We ran r2SCAN+rVV10 with HSE06 band edges on V on Ca's site in SrCa2BiN in P4/mmm (remark: further charges may be stable) and found that its ZPL of the conduction-band-to-defect transition (initial charge state +2) is 0.49 eV, its lattice reorganization energy λ (e⁻ capture, initial q = +2) is 0.59 eV, its average phonon energy for electron capture in charge state +2 is 37 meV and its classical energy barrier to non-radiative electron capture by the defect in charge state +2 is 0.00 eV.
When oxygen-site fluorine (F_O) in SrZnSnP2O8 in P-1 (lattice site 2i, frac. coords [0.17, 0.49, 0.39]) is calculated with r2SCAN with HSE06 band edges, the zero-phonon transition energy for hole capture by the q = 0 defect is 2.93 eV, the relaxation energy E_rel (hole capture, initial charge 0) is 1.39 eV, the mean phonon energy ħω for hole capture at q = 0 is 44 meV, the Huang–Rhys factor (lower bound) for hole capture in the 0 charge state is 31.4, the classical hole capture barrier (q = 0) is 0.43 eV and the peak photon energy emitted if hole capture by the 0 charge state is radiative is 1.55 eV.
We ran r2SCAN with HSE06 band edges on C on O's site in Pb(OH)I in Pnma and found that its ZPL of the conduction-band-to-defect transition (initial charge state +1) is 1.87 eV, its lattice reorganization energy λ (e⁻ capture, initial q = +1) is 0.91 eV, its average phonon energy for electron capture in charge state +1 is 49 meV, its classical energy barrier to non-radiative electron capture by the defect in charge state +1 is 0.25 eV, its luminescence peak if a centre of charge +1 captures an electron radiatively is 0.95 eV and its photoluminescence linewidth at room temperature for recombination of a conduction-band electron with the defect in charge state +1 is 0.58 eV.
When silver-site cadmium (Cd_Ag) in AgSO3F (silver(I) fluorosulfate) in P2_1 (crystallographic site 2a located at 0.21, 0.53, 0.22) is calculated with r2SCAN with HSE06 band edges, the zero-phonon transition energy for hole capture by the q = -1 defect is 3.23 eV, the relaxation energy E_rel (hole capture, initial charge -1) is 1.06 eV, the mean phonon energy ħω for hole capture at q = -1 is 45 meV, the peak photon energy emitted if hole capture by the -1 charge state is radiative is 2.18 eV and the full width at half maximum of the emission band at room temperature for hole capture at charge -1 is 0.61 eV.
We ran DD-RSH-CAM on the oxygen vacancy (V_O) in wolframite-type scandium orthoniobate (on the 4g position, fractional coordinates 0.28, 0.39, 0.06) (remark: further charges may be stable) and found that its zero-phonon transition energy for hole capture by the q = +1 defect is 4.29 eV, its relaxation energy E_rel (hole capture, initial charge +1) is 1.17 eV, its mean phonon energy ħω for hole capture at q = +1 is 68 meV, its Huang–Rhys factor (lower bound) for hole capture in the +1 charge state is 17.3, its classical hole capture barrier (q = +1) is 2.07 eV and its peak photon energy emitted if hole capture by the +1 charge state is radiative is 3.11 eV.
We ran r2SCAN+rVV10 with HSE06 band edges on a selenium self-interstitial (Se_i) in ZnMgSe2 in Cm and found that its zero-phonon transition energy for hole capture by the q = -2 defect is 2.65 eV, its relaxation energy E_rel (hole capture, initial charge -2) is 1.02 eV, its peak photon energy emitted if hole capture by the -2 charge state is radiative is 1.63 eV and its full width at half maximum of the emission band at room temperature for hole capture at charge -2 is 0.55 eV.
When Mg vacancy in MgHgSn2P4 in I-4 is calculated with r2SCAN+rVV10 with HSE06 band edges (remark: further charges may be stable), the zero-phonon transition energy for hole capture by the q = 0 defect is 0.70 eV, the relaxation energy E_rel (hole capture, initial charge 0) is 0.16 eV, the mean phonon energy ħω for hole capture at q = 0 is 23 meV, the Huang–Rhys factor (lower bound) for hole capture in the 0 charge state is 7.0, the classical hole capture barrier (q = 0) is 0.46 eV and the peak photon energy emitted if hole capture by the 0 charge state is radiative is 0.54 eV.
When uranium-site vanadium in Cs2UO9P2 in Pmmn is calculated with r2SCAN with HSE06 band edges, the ZPL of the conduction-band-to-defect transition (initial charge state 0) is 2.89 eV, the lattice reorganization energy λ (e⁻ capture, initial q = 0) is 0.65 eV, the average phonon energy for electron capture in charge state 0 is 81 meV, the luminescence peak if a centre of charge 0 captures an electron radiatively is 2.25 eV and the photoluminescence linewidth at room temperature for recombination of a conduction-band electron with the defect in charge state 0 is 0.56 eV.
When the silicon vacancy (V_Si) in Cd3SiO5 (cadmium oxyorthosilicate) in P4/nmm is calculated with r2SCAN with HSE06 band edges (remark: further charges may be stable), the zero-phonon transition energy for hole capture by the q = +1 defect is 1.52 eV, the relaxation energy E_rel (hole capture, initial charge +1) is 0.81 eV, the mean phonon energy ħω for hole capture at q = +1 is 77 meV, the Huang–Rhys factor (lower bound) for hole capture in the +1 charge state is 10.6, the classical hole capture barrier (q = +1) is 0.15 eV and the peak photon energy emitted if hole capture by the +1 charge state is radiative is 0.70 eV.
We ran r2SCAN with HSE06 band edges on lanthanum-site magnesium (Mg_La) in InLa3O6 in Cmc2_1 (Wyckoff position 8b at (0.2, 0.39, 0.04)) (remark: further charges may be stable) and found that its ZPL of the conduction-band-to-defect transition (initial charge state 0) is 3.10 eV and its average phonon energy for electron capture in charge state 0 is 50 meV.
When antisite indium on the strontium sublattice (In_Sr) in In2SrSe4 in Fddd (on the 16f position with (x, y, z) = (0.12, 0.37, 0.12)) is calculated with r2SCAN+rVV10 with HSE06 band edges (remark: further charges may be stable), the zero-phonon transition energy for hole capture by the q = -1 defect is 1.29 eV, the relaxation energy E_rel (hole capture, initial charge -1) is 0.31 eV, the mean phonon energy ħω for hole capture at q = -1 is 14 meV, the Huang–Rhys factor (lower bound) for hole capture in the -1 charge state is 21.7, the classical hole capture barrier (q = -1) is 0.78 eV and the peak photon energy emitted if hole capture by the -1 charge state is radiative is 0.98 eV.
We ran r2SCAN+rVV10 with HSE06 band edges on antimony-site iron (Fe_Sb) in Sb2Se3 (antimony(III) selenide) in C2/m (lattice site 4i, frac. coords [0.3, 0, 0.86]) and found that its zero-phonon transition energy for hole capture by the q = -1 defect is 0.50 eV, its relaxation energy E_rel (hole capture, initial charge -1) is 0.16 eV, its mean phonon energy ħω for hole capture at q = -1 is 19 meV, its Huang–Rhys factor (lower bound) for hole capture in the -1 charge state is 8.1, its classical hole capture barrier (q = -1) is 0.19 eV and its peak photon energy emitted if hole capture by the -1 charge state is radiative is 0.34 eV.
We ran r2SCAN with HSE06 band edges on an oxygen self-interstitial (O_i) in MgBaO2 in P4/nmm (remark: further charges may be stable) and found that its zero-phonon transition energy for hole capture by the q = -1 defect is 2.45 eV and its classical hole capture barrier (q = -1) is 0.04 eV.
We ran r2SCAN with HSE06 band edges on a sulfur self-interstitial (S_i) in CdMg5S6 in C2/m and found that its ZPL of the conduction-band-to-defect transition (initial charge state +1) is 2.57 eV, its lattice reorganization energy λ (e⁻ capture, initial q = +1) is 0.48 eV, its average phonon energy for electron capture in charge state +1 is 35 meV, its lower bound on the HR factor for electron capture at charge +1 is 13.6, its classical energy barrier to non-radiative electron capture by the defect in charge state +1 is 2.26 eV and its luminescence peak if a centre of charge +1 captures an electron radiatively is 2.09 eV.
We ran r2SCAN with HSE06 band edges on magnesium-site cobalt (Co_Mg) in LiNbO3-type magnesium metatitanate (remark: further charges may be stable) and found that its ZPL of the conduction-band-to-defect transition (initial charge state +2) is 3.69 eV, its lattice reorganization energy λ (e⁻ capture, initial q = +2) is 0.66 eV, its average phonon energy for electron capture in charge state +2 is 77 meV, its lower bound on the HR factor for electron capture at charge +2 is 8.7 and its luminescence peak if a centre of charge +2 captures an electron radiatively is 3.03 eV.
We ran r2SCAN with HSE06 band edges on zinc-site nickel (Ni_Zn) in ZnCdS2 in Pna2_1 and found that its ZPL of the conduction-band-to-defect transition (initial charge state +1) is 2.12 eV, its lattice reorganization energy λ (e⁻ capture, initial q = +1) is 0.30 eV, its average phonon energy for electron capture in charge state +1 is 31 meV, its lower bound on the HR factor for electron capture at charge +1 is 9.7, its classical energy barrier to non-radiative electron capture by the defect in charge state +1 is 2.75 eV and its luminescence peak if a centre of charge +1 captures an electron radiatively is 1.82 eV.
We ran r2SCAN with HSE06 band edges on the oxygen vacancy (V_O) in YBS3O12 in C2/c (on the 8f position with (x, y, z) = (0.15, 0.15, 0.32)) (remark: further charges may be stable) and found that its ZPL of the conduction-band-to-defect transition (initial charge state +1) is 5.87 eV, its lattice reorganization energy λ (e⁻ capture, initial q = +1) is 2.01 eV, its average phonon energy for electron capture in charge state +1 is 92 meV, its lower bound on the HR factor for electron capture at charge +1 is 21.8, its classical energy barrier to non-radiative electron capture by the defect in charge state +1 is 1.84 eV and its luminescence peak if a centre of charge +1 captures an electron radiatively is 3.85 eV.
We ran r2SCAN with HSE06 band edges on the strontium vacancy (V_Sr) in Ca3SrO4 in Pm-3m and found that its ZPL of the conduction-band-to-defect transition (initial charge state -1) is 3.48 eV, its lattice reorganization energy λ (e⁻ capture, initial q = -1) is 0.84 eV, its average phonon energy for electron capture in charge state -1 is 47 meV, its lower bound on the HR factor for electron capture at charge -1 is 17.9, its classical energy barrier to non-radiative electron capture by the defect in charge state -1 is 2.06 eV and its luminescence peak if a centre of charge -1 captures an electron radiatively is 2.63 eV.
We ran r2SCAN+rVV10 with HSE06 band edges on F on S's site in Nb2S9 in P-1 (site 2i at 0.4 0.09 0.21) and found that its ZPL of the conduction-band-to-defect transition (initial charge state 0) is 1.34 eV, its lattice reorganization energy λ (e⁻ capture, initial q = 0) is 0.20 eV, its average phonon energy for electron capture in charge state 0 is 34 meV, its lower bound on the HR factor for electron capture at charge 0 is 5.9, its classical energy barrier to non-radiative electron capture by the defect in charge state 0 is 1.61 eV and its luminescence peak if a centre of charge 0 captures an electron radiatively is 1.14 eV.
When copper-site nickel (Ni_Cu) in Ga2CuAgSe4 in I-4 is calculated with r2SCAN with HSE06 band edges, the ZPL of the conduction-band-to-defect transition (initial charge state +1) is 0.70 eV, the lattice reorganization energy λ (e⁻ capture, initial q = +1) is 0.14 eV, the average phonon energy for electron capture in charge state +1 is 20 meV, the lower bound on the HR factor for electron capture at charge +1 is 7.1, the classical energy barrier to non-radiative electron capture by the defect in charge state +1 is 0.53 eV and the luminescence peak if a centre of charge +1 captures an electron radiatively is 0.55 eV.
We ran r2SCAN with HSE06 band edges on Er on Ba's site in BaAlNbO5 in C2/c (remark: further charges may be stable) and found that its zero-phonon transition energy for hole capture by the q = 0 defect is 3.86 eV, its relaxation energy E_rel (hole capture, initial charge 0) is 0.75 eV, its mean phonon energy ħω for hole capture at q = 0 is 87 meV, its Huang–Rhys factor (lower bound) for hole capture in the 0 charge state is 8.6, its classical hole capture barrier (q = 0) is 3.20 eV and its peak photon energy emitted if hole capture by the 0 charge state is radiative is 3.10 eV.
We ran r2SCAN+rVV10 with HSE06 band edges on the cadmium vacancy (V_Cd) in Cd4MgS5 in I-4 (remark: further charges may be stable) and found that its ZPL of the conduction-band-to-defect transition (initial charge state -1) is 1.15 eV, its lattice reorganization energy λ (e⁻ capture, initial q = -1) is 0.58 eV, its average phonon energy for electron capture in charge state -1 is 18 meV, its lower bound on the HR factor for electron capture at charge -1 is 32.2, its classical energy barrier to non-radiative electron capture by the defect in charge state -1 is 0.14 eV and its luminescence peak if a centre of charge -1 captures an electron radiatively is 0.58 eV.
We ran r2SCAN+rVV10 with HSE06 band edges on antisite mercury on the magnesium sublattice (Hg_Mg) in HgMg2Se3 in Cc (crystallographic site 4a located at 0, 0.08, 0) and found that its ZPL of the conduction-band-to-defect transition (initial charge state +2) is 1.80 eV.
When lead-site vanadium in palmierite (lead potassium sulfate) is calculated with r2SCAN with HSE06 band edges (remark: further charges may be stable), the ZPL of the conduction-band-to-defect transition (initial charge state +1) is 3.37 eV, the lattice reorganization energy λ (e⁻ capture, initial q = +1) is 1.54 eV, the average phonon energy for electron capture in charge state +1 is 82 meV, the lower bound on the HR factor for electron capture at charge +1 is 18.9 and the luminescence peak if a centre of charge +1 captures an electron radiatively is 1.83 eV.